{"formula": "Sn2AgAuCo", "sg": "P3m1", "case": "NSP calculation", "xc": "LDA", "remark": "doubtful: it includes the strain energy of another functional's geometry", "energy relative to the ferromagnetically initialized state [meV per Co atom]": -0.08}